{"formula": "LuOsB₂", "sg": "Pnma, No. 62", "xc": "r²SCAN", "volume [Å³ per atom]": 12}
{"formula": "ThIrBC", "sg": "P4/nmm, No. 129", "xc": "r²SCAN", "plasma frequency [eV]": 3.31, "rms Fermi velocity [×10⁵ m/s]": 5.11, "resistivity times mean free path [×10⁻¹⁶ Ω m²]": 24.2, "lowest plasma frequency [eV]": 3.26, "highest plasma frequency [eV]": 3.33, "resistivity times mean free path along best axis [×10⁻¹⁶ Ω m²]": 23.6}
{"formula": "C₁₇H₁₄FIO₂S", "sg": "P1̄, No. 2", "xc": "r²SCAN+SOC", "r2SCAN gap with the coupling [eV]": 2.85}
{"formula": "InAs(001) contacted by C₄₉-TiSi₂", "xc": "r²SCAN with HSE06 band edges", "remark": "this method failed a lab check: a barrier's change between two contacts on one III–V crystal; this method failed a lab check: a barrier's change between two nitrides or other such compounds on Si or Ge", "electron barrier [eV]": -0.326, "hole barrier [eV]": 0.575}